[r2SCAN meta-GGA] SnSbP2 [R-3m]: computed band gap with SOC = 0.00 eV
[HSE06 hybrid DFT] AgGa0.375Al0.625Se2 [I-42d], chemically disordered alloy: computed band gap with SOC = 1.89 eV, computed band gap bowing parameter = 0.20 eV
[r2SCAN meta-GGA] YPt9Al2 [P4/mmm]: computed band gap with SOC = 0.00 eV
[HSE06 hybrid DFT] BeSe0.892S0.108 [F-43m], chemically disordered alloy: computed band gap with SOC = 3.38 eV, computed band gap bowing parameter = 0.43 eV